DFT results

IrO2 in P42/mnm, dilute Cu solute by DFT (r2SCAN) (remark: it replaces Ir) -> heat of solution at saturation 0.80 eV, change of volume -1.8 Å³ per solute atom, solute moment 0.8 μB
ScZrN$_{2}$ in P4/mmm, tetragonal, isolated Al solute atom by DFT (r2SCAN) (remark: it replaces Sc) -> heat of solution at saturation 1.67 eV, change of volume -4.5 Å³ per solute atom
theta-tantalum nitride in P$\bar{6}$m2, hexagonal, dilute O$_{\mathrm{N}}$ center by DFT (r2SCAN) -> heat of solution at saturation 1.31 eV, change of volume 0.4 Å³ per solute atom, strongest binding with a neighbouring vacancy 1.08 eV
Ag2HgSnSe4 in Pmn21, dilute Si solute by r2SCAN+rVV10 (remark: it replaces Sn) -> heat of solution at saturation 0.40 eV, change of volume -16.9 Å³ per solute atom
B82-Zr$_{2}$Al, isolated Cu solute atom by DFT (r2SCAN) (remark: it replaces Al) -> heat of solution at saturation 0.48 eV, change of volume -3.8 Å³ per solute atom
Sc5S6 in C2/m, dilute La solute on Sc's site by DFT (r2SCAN) -> heat of solution at saturation 0.90 eV, change of volume 18.7 Å³ per solute atom
orthorhombic MnCoSi, isolated As solute atom by DFT (r2SCAN) (remark: it replaces Si) -> heat of solution at saturation 0.73 eV, change of volume 2.9 Å³ per solute atom
permingeatite (Cu$_{3}$SbSe$_{4}$), isolated Sn solute atom by DFT (r2SCAN) (remark: it replaces Sb) -> heat of solution at saturation -0.07 eV, change of volume -3.3 Å³ per solute atom
LaRh$_{3}$Si$_{2}$ in Imma, orthorhombic, isolated Ru solute atom by DFT (r2SCAN) (remark: it replaces Rh) -> heat of solution at saturation 0.02 eV, change of volume 0.0 Å³ per solute atom
beta1-Cu$_{3}$Al, isolated Mg solute atom by DFT (r2SCAN) (remark: it replaces Al) -> heat of solution at saturation 0.35 eV, change of volume 3.2 Å³ per solute atom
La$_{3}$Ni$_{3}$Zn in Cmcm, orthorhombic, isolated Si solute atom by DFT (r2SCAN) (remark: it replaces Zn) -> heat of solution at saturation 0.22 eV, change of volume -2.4 Å³ per solute atom
BaRu$_{2}$Ge$_{2}$ in Fddd, orthorhombic, dilute B$_{\mathrm{Ge}}$ center by DFT (r2SCAN) -> heat of solution at saturation 0.73 eV, change of volume -13.6 Å³ per solute atom
BaIr$_{2}$Si$_{2}$ in P2$_{1}$/c, monoclinic, isolated Zn solute atom by DFT (r2SCAN) (remark: it replaces Si) -> heat of solution at saturation 0.15 eV, change of volume 4.1 Å³ per solute atom
CoNi$_{3}$Si$_{8}$ in Pm$\bar{3}$m, cubic, dilute C$_{\mathrm{Si}}$ center by DFT (r2SCAN) -> heat of solution at saturation 4.49 eV, change of volume -4.6 Å³ per solute atom
Ti5Ge3 in P63/mcm, dilute Se solute by DFT (r2SCAN) (remark: it replaces Ge) -> heat of solution at saturation 0.36 eV, change of volume -0.9 Å³ per solute atom
W$_{7}$Mo in Im$\bar{3}$m, cubic, isolated Al solute atom by DFT (r2SCAN) (remark: it replaces W) -> heat of solution at saturation 0.81 eV, change of volume -1.5 Å³ per solute atom, strongest binding with a neighbouring vacancy 0.10 eV
MgAg$_{2}$In in Fm$\bar{3}$m, cubic, isolated Mn solute atom by DFT (r2SCAN) (remark: it replaces Mg) -> heat of solution at saturation 0.19 eV, change of volume -2.8 Å³ per solute atom, solute moment 4.3 μB
2H-tantalum disulfide, dilute Zr$_{\mathrm{Ta}}$ center by r2SCAN+rVV10 -> heat of solution at saturation 1.01 eV, change of volume 6.1 Å³ per solute atom, solute moment 0.2 μB
CsCl-type ruthenium aluminide, isolated Cu solute atom by DFT (r2SCAN) (remark: it replaces Ru) -> heat of solution at saturation 0.15 eV, change of volume -0.7 Å³ per solute atom
Bi2Ir2O7 in Fd-3m, dilute Hf solute by DFT (r2SCAN) (remark: it replaces Ir) -> heat of solution at saturation 0.90 eV, change of volume 7.4 Å³ per solute atom
tetragonal Fe2B in I4/mcm, dilute Hf solute on Fe's site by DFT (r2SCAN) -> heat of solution at saturation 2.74 eV, change of volume 9.0 Å³ per solute atom, solute moment -0.2 μB
Nb$_{4}$Ni$_{2}$N in Fd$\bar{3}$m, cubic, isolated Al solute atom by DFT (r2SCAN) (remark: it replaces Ni) -> heat of solution at saturation -0.17 eV, change of volume 3.2 Å³ per solute atom
Y$_{3}$Rh in Pnma, orthorhombic, isolated Al solute atom by DFT (r2SCAN) (remark: it replaces Rh) -> heat of solution at saturation 0.63 eV, change of volume 10.2 Å³ per solute atom
BaNb4O6 in P4/mmm, dilute Cr solute by DFT (r2SCAN) (remark: it replaces Nb) -> heat of solution at saturation 0.77 eV, change of volume -5.9 Å³ per solute atom, solute moment 1.8 μB